Calculated properties

Calculations on BeZnSb2 (P42/mmc) with r²SCAN+rVV10 yield a cell volume V of 214.1 Å³ and a number of atoms in the cell of 8.
With HSE06 hybrid DFT, we obtain for Al5N3As2 (Cm) a cell volume V (20 atoms) of 286.3 Å³.